Calculated properties

crystal  space group  functional  remark  result
spinel cadmium aluminate  Fd3̄m  GGA-PBEsol  -  volume of the unit cell 591.5 Å³; number of formula units Z 8
magnesium cobalt germanide (MgCo₆Ge₆)  P6/mmm  PET-OMAD-S (machine-learned potential)  -  volume of the unit cell 164.5 Å³; number of atoms in the cell 13
Hf2Co  I4/mcm  r²SCAN  doubtful  volume of the unit cell 213.4 Å³; number of formula units Z 4
CdMg₄S₂Se₃  Imm2  GGA-PBEsol  -  volume of the unit cell 500.4 Å³; number of atoms in the cell 20; volume per atom 25.02 Å³